At the r2SCAN+rVV10 shifted to the HSE06 gap level, KTlPdBr6 [C2] shows a theoretical offset of the absorption onset above the band gap of 0.25 eV, an E_onset (direct absorption, α = 10/μm) of 2.90 eV, a direct-transition absorption coefficient α(589 nm) of 0.00 per μm and an ideal solar cell efficiency η (thickness L = 0.5 μm, direct absorption) of 14.7 %. At the r2SCAN+rVV10 level, RbCrSnSe4 [Pm] shows an effective mass of electrons of 0.58 m0. At the r²SCAN level, Zn4HfN4 [P1] shows a net magnetic moment μ of 0.0 μB/atom. According to r2SCAN+rVV10, Ruddlesden-Popper rubidium tetrachlorocadmate (remark: without LO-TO splitting) has a highest phonon wavenumber at q = 0 (without LO–TO splitting) of 272 1/cm. At the HSE level, AgPd2F5 [C2/m] shows a theoretical minimum direct band gap of 2.36 eV. According to LDA, RbKMgH4 [I4mm] (remark: doubtful) has a hole conductivity effective mass (directional harmonic mean) of 0.995 m0. At the r²SCAN level, NaNi34Zn23GaGe5 [Amm2] shows a theoretical energy gap of 0.0 eV. At the r2SCAN with HSE06 band edges level, Li on Mg's site in MgSO4·H2O [C2/c] (remark: further charges may be stable) shows a charge-state transition level (−/0) referenced to the VBM of 2.02 eV and a charge-state transition level (−/0) under the CBM of 5.65 eV. At the r²SCAN level, CaF2 [Fm-3m] (+1.5% uniaxial strain along [110], other dimensions held) shows an elastic strain energy of 1.331 meV per atom and a tension-positive uniaxial stress of 2.087 GPa. At the HSE level, RbKAl2Br8 [R-3] shows a theoretical energy gap of 5.6 eV. At the r2SCAN+U+rVV10 level, CoCl2·4H2O [P2_1/c] shows a density of states effective mass for electrons of 34 m0, a CB effective density of states at room temperature of 5e+21 cm^-3, a splitting between the lowest CB and the next like-spin CB of 0.00 eV, a hole effective mass of 21 m0, a m*_DOS,h of 12 m0 and an effective density of states at the valence band edge at room temperature of 1.1e+21 cm^-3. According to HSE, SrLaEuNbO6 [P-1] (remark: with a line 90% as strong at 151 cm⁻¹) has a frequency ω of the mode with the highest IR intensity at the HSE06 level of 308 1/cm. At the r²SCAN level, LiCuF5 [C2/c] shows a net magnetic moment μ of 0.0 μB/atom. According to HSE06+BSE, CuC2N3 [Cmcm] (+2% biaxial strain in the (010) plane) has a binding energy of the lowest zero-momentum exciton of 0.854 eV, a photon energy of the first optically allowed exciton resonance of 3.272 eV and a refractive index n at 589 nm with electron-hole interaction of 2.268. At the r²SCAN level, ZnIn2GeN4 [I-42m] shows a B/G of 2.19, a speed of sound (longitudinal) of 6.21 km s⁻¹, a v_t of 3.31 km s⁻¹, a Debye sound velocity v_D of 3.70 km s⁻¹, a characteristic Debye temperature Θ of 464 K and a glass limit of κ_lat of 1.3 W/(m K). According to r2SCAN+rVV10, SrY5Se6 [C2/m] has a real part of the dielectric function at 633 nm of -3.7 and a dielectric loss factor ε″ at 633 nm wavelength of 1.7. According to MACE-MPA-0 (machine-learned potential), a neutral Si vacancy defect in Mg2LaSi2 [P4/mmm] (relative to the pure elements, supercell of 40 atoms) has an E_f of 1.4 eV. At the GGA-PBEsol level, AlGa3As2Sb2 [C2] shows a mean atomic volume of 26 Å3/atom. According to GGA-PBEsol, YNiSi [P-6m2] (fixed YAuSi cell) has a directionally averaged resistivity–mean free path product of 12.10 10⁻¹⁶ Ω m², a bulk resistivity × MFP, basal plane of 16.03 10⁻¹⁶ Ω m² and a bulk resistivity × MFP, c direction of 8.119 10⁻¹⁶ Ω m². At the r2SCAN+rVV10 level, Re2O5(SO4)2 [Pba2] shows an elastic constant C11 of 37.2 GPa, an elastic constant C12 of 16.5 GPa, an elastic constant C13 of 12.2 GPa, an elastic constant C22 of 74.6 GPa, an elastic constant C23 of 14.4 GPa and an elastic constant C33 of 25.6 GPa. At the r2SCAN+U+rVV10 shifted to the HSE06 gap level, Tl3MoCl7 [Cm] shows a theoretical offset of the absorption onset above the band gap of 0.14 eV, an E_onset (direct absorption, α = 10/μm) of 3.68 eV, a direct-transition absorption coefficient α(589 nm) of 3.9 per μm and an ideal solar cell efficiency η (thickness L = 0.5 μm, direct absorption) of 27.9 %. According to r²SCAN, the (311) face of half-Heusler copper manganese antimonide (terminated by Cu over Sb) has an E_vac − E_F of 4.6 eV. At the r2SCAN+rVV10 level, a film of hexagonal Ti(0001) on orthorhombic Ti6Ge5(010) shows a work of separation W_sep of 4.16 J m-2, a shortest interfacial contact distance of 2.56 Å and a work function difference (film minus the substrate) of -0.18 eV. At the r²SCAN level, Cu2TiO4 [P-1] shows a crystal density of 4.84 g/cm^3, a decomposition energy (negative if stable) of 103 meV per atom and a cohesive energy (E_coh) of 5.17 eV/atom.